Calculated properties

Crystal, Symmetry, Case, Functional, Remark, Result
CoNi11Zn4C2, Fmmm, -, optPBE-vdW, -, density of electronic states g(E) within roughly 0.4 eV on either side of the Fermi level 0.676 states/eV per atom; spin polarisation in the vicinity of the Fermi level -21.26 %; largest single-site spin moment (m_max) 1.158 Bohr magnetons
YPd4Al3, R-3m, "neutral Va_Al defect (7-fold site), 32-atom supercell", DFT-HSE06, -, density of electronic states g(E) within roughly 0.4 eV on either side of the Fermi level 0.356 states/eV per atom
Pu4SbP3, Pm-3m, -, DFT-r2SCAN, -, density of electronic states g(E) within roughly 0.4 eV on either side of the Fermi level 1.333 states/eV per atom; spin polarisation in the vicinity of the Fermi level 95.98 %; largest single-site spin moment (m_max) 5.023 Bohr magnetons; excess enthalpy over a mechanical mixture of Fm-3m PuSb and Fm-3m PuP 89.82 meV per atom
Y7Ni2TeSe, Imm2, -0.5% uniaxial strain along [001], DFT-r2SCAN, "doubtful: the average over energy may be far from the value at the Fermi level itself, and can even change the other way", density of electronic states g(E) within roughly 0.4 eV on either side of the Fermi level 0.835 states/eV per atom
Tl-2212 (Ba2CaCu2Tl2O8), -, under 12 GPa pressure, SG4, -, density of electronic states g(E) within roughly 0.4 eV on either side of the Fermi level 0.154 states/eV per atom
ZnGeAs2, P-4m2, -, DFT-HSE06, -, density of electronic states g(E) within roughly 0.4 eV on either side of the Fermi level 0.023 states/eV per atom
Ba5SrLa2In8, I4/mmm, +2% (100) biaxial strain, r2SCAN+SOC, -, density of electronic states g(E) within roughly 0.4 eV on either side of the Fermi level 0.648 states/eV per atom
TaMo4W, Amm2, -, DFT-r2SCAN, -, density of electronic states g(E) within roughly 0.4 eV on either side of the Fermi level 0.477 states/eV per atom; largest normal-mode wavenumber at the simulation cell's Brillouin-zone center 254.2 cm-1; excess enthalpy over a mechanical mixture of Cmmm Ta5W and Cmmm Mo5W -88.74 meV per atom
Ga3B5N6Sb2, Pm, under 5 GPa pressure, BEEF-vdW, -, density of electronic states g(E) within roughly 0.4 eV on either side of the Fermi level 0.141 states/eV per atom
Ca3Ni4Sn4, I-43m, "neutral Va_Ni defect, 33-atom supercell", DFT-r2SCAN, -, density of electronic states g(E) within roughly 0.4 eV on either side of the Fermi level 0.585 states/eV per atom
Ni3Pd3In2Sn4, Imm2, -, DFT-r2SCAN, -, density of electronic states g(E) within roughly 0.4 eV on either side of the Fermi level 0.373 states/eV per atom; largest normal-mode wavenumber at the simulation cell's Brillouin-zone center 238.2 cm-1; excess enthalpy over a mechanical mixture of P6/mmm Ni3InSn2 and P6/mmm Pd3InSn2 27.54 meV per atom
GeSi6C, Amm2, "Sn_Si defect (next to 1 C), substituted fraction x = 1/24", GFN1-xTB (tight binding), -, density of electronic states g(E) within roughly 0.4 eV on either side of the Fermi level 0.181 states/eV per atom